First-principles data

BaSrCdSb2 in Cm
functional: SevenNet-0 (machine-learned potential)
remark: doubtful: it relaxed to a cell whose proportions differ from the given one's by over 8%
unit cell volume (Z = 4): 750.5 Å³

GaBF4 in I-42m
functional: r2SCAN meta-GGA
cell volume V (Z = 2): 184.0 Å³

Sr2La2O5 in Cmcm
functional: r2SCAN meta-GGA
cell volume V (Z = 4): 629.6 Å³

Ag₄Hg₂Sn₂SOTe₆ in #8
functional: SevenNet-0 (machine-learned potential)
conventional cell volume (32 atoms): 1002 Å³
volume per atom: 31.32 Å³